{"formula": "Ag4 Cl5 Li1", "sg": "No. 156", "xc": "r2SCAN+rVV10", "m* of holes parallel to the (001) plane [m_0]": 4.7}